crystal; space group; method; result
Tl₃ScF₆; P1̄, #2; r²SCAN; total spin moment 0.00 μB/formula unit
Cs₂Mn₂Cl₇; Cmmm, #65; r2SCAN+U+rVV10; magnetic moment 0.00 μB/formula unit